| crystal | symmetry | method | reflectance (λ = 450 nm) [%] | reflectance (λ = 550 nm) [%] | reflectance (λ = 633 nm) [%] | reflectance (λ = 650 nm) [%] |
|---|---|---|---|---|---|---|
| HfTaSi | I4/mmm | r²SCAN | 50 | 52 | 53 | 54 |
| La9Ru4In5 | I4/mmm | r²SCAN | 53 | 51 | 48 | 48 |